DFT (r2SCAN) predicts that HfCo4In (F-43m) has a Re ε_r at 633 nm wavelength of -2.5 and an optical dielectric constant (imaginary part, 633 nm) of 30.

DFT (r2SCAN) gives Nb2VRu (P4/mmm) a L* (CIELAB colour) of 84, a CIELAB red-green coordinate a* of 0.00, a CIELAB yellow-blue coordinate b* of 5 and a C* (CIELAB color) of 5.

DFT (r2SCAN) gives Ra₂MgF₆ (I4/mmm, no. 139) an energy above the convex hull of 0.0 meV atom⁻¹, a cohesive energy per atom of 5.11 eV/atom, a density ρ of 6.91 g cm⁻³ and a formation energy with SOC of -4.006 eV/atom.

DFT (r2SCAN) predicts that Zr₂AgAl₃ (R-3m, no. 166) has a ΔE_f of -0.50 eV/atom.